Calculated properties

- trigonal ordered Sc0.5Al0.5N (space group No. 156), -3% (0001) biaxial strain: PBEsol compression modulus 185 GPa
- PtNiAl3 (space group P3m1): PET-OMat-S (machine-learned potential) compression modulus 140 GPa
- cubic Cl3 H1 K4 (space group No. 221): PBEsol compression modulus 18 GPa
- trigonal Al1 Ba1 H1 Si1 (space group No. 156): PET-OMAD-S (machine-learned potential) compression modulus 49 GPa
- cubic Mo2 Ta1 W1 (space group No. 225): r2SCAN compression modulus 269 GPa
- YScInN3 (space group I4mm): PET-MAD-S 1.6 (machine-learned potential) compression modulus 176 GPa
- orthorhombic Al3 Ni1 Ti2 (space group No. 63): r2SCAN compression modulus 136 GPa
- tetragonal In1 P1 S4 (space group No. 82): PBEsol compression modulus 21 GPa
- pyrite-type osmium diselenide: PET-OMAD-S (machine-learned potential) compression modulus 159 GPa
- tetragonal Au4 Sc1 (space group No. 87): PBEsol compression modulus 157 GPa
- hexagonal Be3 Rh1 (space group No. 194), spin-restricted: r2SCAN compression modulus 169 GPa
- trigonal tellurium (space group No. 152): PET-MAD-S 1.6 (machine-learned potential) (remark: doubtful: it relaxed to a cell whose proportions differ from the given one's by over 8%) compression modulus 18 GPa [experiment: bulk modulus 23 GPa (measurement temperature between 1 and 300 K)]
- Heusler LiNi2Sn: PET-OMat-S (machine-learned potential) compression modulus 111 GPa
- tetragonal As3 Ga2 In1 (space group No. 119): PBEsol compression modulus 63 GPa
- Be2FeAlO4 (space group P-3m1): r2SCAN+U compression modulus 201 GPa
- Cu2ScGaO4 (space group P-3m1): PBEsol compression modulus 154 GPa